Calculated properties

r2SCAN meta-GGA run on Y3InO (space group P4/nmm) finished: 4d orbital population per Y atom (occupied states) = 1.9, DOS-weighted average of E − EF over occupied Y 4d states = -1.91 eV, 5s orbital population per In atom (occupied states) = 1.2, DOS-weighted average of E − EF over occupied In 5s states = -5.51 eV, 5p orbital population per In atom (occupied states) = 2.5, DOS-weighted average of E − EF over occupied In 5p states = -1.51 eV
r2SCAN shifted to the HSE06 gap run on Ca2MnAs2 (space group Ibam) finished: RI (long-wavelength limit) = 2.92, high-frequency dielectric constant ε∞ = 8.50, real refractive index (589 nm) = 3.60, static electronic birefringence = 0.140, Δn at 589 nm = 0.308, direct optical absorption onset E_onset at 1 μm⁻¹ = 2.20 eV
r2SCAN meta-GGA run on cubic AuFe4Zr (space group F-43m, no. 216) finished: V/N = 14.2 Å3/atom
r2SCAN meta-GGA run on MgCu2-type Pt2Tm finished: shortest Pt–Pt distance = 2.68 Å, minimum thulium–platinum bond distance d_min = 3.14 Å
the study of a defect in DD-RSH-CAM (with r2SCAN's lattice and size correction) run on InAl3O6 (space group R3), interstitial H finished: depth of the defect donor level below the conduction band edge (DD-RSH-CAM functional) = 1.27 eV, EA − E_VBM of the defect (DD-RSH-CAM) = 6.02 eV, deepest defect level from the nearest band edge (DD-RSH-CAM) = 1.27 eV, DD-RSH-CAM formation energy of H_i⁺ at the VBM referenced to H2 gas = -3.03 eV
r2SCAN meta-GGA run on orthorhombic PdK2S2 (space group Immm, no. 71) finished: mean Bader charge on potassium atoms = 0.80 e, mean Bader charge on palladium atoms = 0.21 e, mean Bader charge on sulfur atoms = -0.91 e
r2SCAN meta-GGA run on orthorhombic Hf4CN (space group Imma, no. 74) finished: elastic tensor component C44 = 117 GPa, elastic tensor component C55 = 114 GPa, elastic tensor component C66 = 12.5 GPa
HSE06 hybrid DFT run on CaLaPt4In2 (space group P-6m2), (11-20) surface, 6.9 Å film (remark: doubtful: it includes the strain energy of another functional's geometry) finished: specific surface energy = 1.04 J m-2
r2SCAN+rVV10 run on monoclinic GaCuTeS (space group Cc, no. 9), (010) surface plane finished: surface ionization potential (IP) = 5.21 eV
r2SCAN meta-GGA run on tetragonal PuThH5 (space group P4/mmm, no. 123) finished: net spin moment = 0.00 μ_B/atom
r2SCAN+rVV10 run on triclinic Te2O3F2 (space group P-1, no. 2), (01-1) surface plane, terminated by O over TeF, from the bulk band edges finished: surface electron affinity χ = 3.22 eV
DFT (PBEsol) run on monoclinic Hg3S2Se (space group C2/c, no. 15) (remark: doubtful) finished: average high-frequency dielectric constant = 9.386, static refractive index n(0) averaged over directions = 3.064
BLYP run on orthorhombic MnBaF4 (space group Cmc21, no. 36) finished: C33 = 69.2 GPa, C44 = 15.1 GPa, C66 = 18.6 GPa
r2SCAN+rVV10 run on RbLiGe2Cl6 (space group C2/c) finished: mean Bader charge on rubidium atoms = 0.88 e, mean Bader charge on lithium atoms = 0.91 e, mean Bader charge on germanium atoms = 1.14 e, mean Bader charge on chlorine atoms = -0.68 e
r2SCAN meta-GGA run on rhombohedral Co15Fe2Y2 (space group R-3m, no. 166) finished: Y 4d contribution to N(EF) in states per eV per Y atom = 0.38, Fe 3d contribution to N(EF) in states per eV per Fe atom = 0.45, Co 3d contribution to N(EF) in states per eV per Co atom = 0.61
DFT (PBEsol) run on rhombohedral Fe9ZrHf2 (space group R-3m, no. 166), substitutional Mo impurity at the Zr site (Mo_{Zr}), 1 in 4 finished: mean density of states in a window of roughly ±0.4 eV centred on EF = 1.118 states/eV per atom, spin polarisation in the vicinity of the Fermi level = -11.08 %, net spin magnetization integrated over the cell = 47.43 μB, maximum local spin moment = 1.723 μB
r2SCAN+U run on monoclinic Fe2VO7P (space group Cm, no. 8) finished: Fe-site Vzz = 18.8 ×10²¹ V/m², η of the EFG at Fe = 0.39, V-site Vzz = 9.00 ×10²¹ V/m², η of the EFG at V = 0.39, V quadrupolar coupling constant CQ (absolute value) = 11.3 MHz, maximum vanadium nuclear quadrupole resonance (NQR) frequency = 2.39 MHz
r2SCAN meta-GGA run on EuCdPb (space group P63mc) finished: Pb-site Vzz = 3.95 ×10²¹ V/m², η of the EFG at Pb = 0.00
r2SCAN+rVV10 run on trigonal HgGeSe (space group P3m1, no. 156) finished: Se 4p-band center vs. VBM (occupied states) = -3.77 eV
r2SCAN+rVV10 run on monoclinic Dy2Na3SbTe6 (space group C2/m, no. 12) (remark: 4f levels left out) finished: E_hull = 4 meV/atom, calculated density = 5.71 g cm⁻³, DFT+SOC formation energy = -1.204 eV atom⁻¹
r2SCAN meta-GGA run on tetragonal Y2SbTe (space group P4/mmm, no. 123) finished: bulk modulus = 66 GPa
r2SCAN with HSE06 band edges run on wurtzite BeSe, substitutional As impurity at the Se site (As_{Se}), in the growth that favours it most (remark: further charges may be stable) finished: charge-state 0 formation energy (EF at the VB maximum) = 1.10 eV, charge-state -1 formation energy (EF at the VB maximum) = 2.13 eV
r2SCAN meta-GGA run on tetragonal RuScLaSi2 (space group I-4m2, no. 119) finished: Sc quadrupolar coupling constant CQ (absolute value) = 7.25 MHz, maximum scandium nuclear quadrupole resonance (NQR) frequency = 1.55 MHz, Ru-site Vzz = -1.92 ×10²¹ V/m², η of the EFG at Ru = 0.00, Ru quadrupolar coupling constant CQ (absolute value) = 21.3 MHz, maximum ruthenium nuclear quadrupole resonance (NQR) frequency = 6.40 MHz
r2SCAN meta-GGA run on monoclinic ScSr2LiB4O10 (space group P21/c, no. 14) finished: 3d orbital population per Sc atom (occupied states) = 1.2, Sc 3d-band center vs. VBM (occupied states) = -3.11 eV, 2p orbital population per B atom (occupied states) = 1.1, B 2p-band center vs. VBM (occupied states) = -4.41 eV, 2p orbital population per O atom (occupied states) = 5.0, O 2p-band center vs. VBM (occupied states) = -2.61 eV
HSE06 hybrid DFT run on aragonite CaCO3 (space group Pnma) finished: theoretical Eg^dir = 6.23 eV
DFT (PBEsol) run on tetragonal Al2CoIr (space group P4/mmm, no. 123), on the lattice of IrCoGa2 finished: mean density of states in a window of roughly ±0.2 eV centred on EF = 0.332 states/eV per atom, average electron speed at the Fermi level = 3.779 10⁵ m/s, spin polarisation in the vicinity of the Fermi level = 14.46 %, maximum local spin moment = 0.252 μB
r2SCAN meta-GGA run on MnCo2NiN (space group P4/mmm) finished: interband contribution to ε2 at 3 eV = 13, interband contribution to ε2 at 5 eV = 7.9
r2SCAN meta-GGA run on hexagonal PtMgPr (space group P-62m, no. 189) finished: spectral position of the reflectivity minimum = 400 nm, reflectance at the dip = 35 %
r2SCAN meta-GGA run on orthorhombic TlBrO4 (space group Pnma, no. 62) finished: 6s orbital population per Tl atom (occupied states) = 2.0, Tl 6s-band center vs. VBM (occupied states) = -1.78 eV, 6p orbital population per Tl atom (occupied states) = 0.4, Tl 6p-band center vs. VBM (occupied states) = -3.36 eV, 4p orbital population per Br atom (occupied states) = 1.7, Br 4p-band center vs. VBM (occupied states) = -6.55 eV
r2SCAN+rVV10 run on rhombohedral CeRbSe2 (space group R-3m, no. 166) finished: elastic tensor component C11 = 70.8 GPa, elastic tensor component C12 = 20.7 GPa, elastic tensor component C13 = 23.2 GPa, elastic tensor component C33 = 57.2 GPa, elastic tensor component C44 = 23.4 GPa, elastic tensor component C14 = 9.4 GPa
HSE06 + spin-orbit coupling run on orthorhombic SnSrBa (space group Pnma, no. 62), p-type conduction finished: Seebeck coefficient (1e+18 cm⁻³ doping, 300 K) = 451 μV/K, Seebeck coefficient (1e+19 cm⁻³ doping, 300 K) = 258 μV/K, Seebeck coefficient (1e+20 cm⁻³ doping, 300 K) = 85 μV/K
HSE06 hybrid DFT run on orthorhombic Pd3Ta2Se8 (space group Pbam, no. 55), substitutional Ni impurity at the Ta site (Ni_{Ta}) finished: (+1/0) charge transition level above the VBM = 0.26 eV, (+1/0) charge transition level below the CBM = 0.97 eV, (0/-1) charge transition level above the VBM = 0.64 eV, (0/-1) charge transition level below the CBM = 0.59 eV, (-1/-2) charge transition level above the VBM = 1.11 eV, (-1/-2) charge transition level below the CBM = 0.12 eV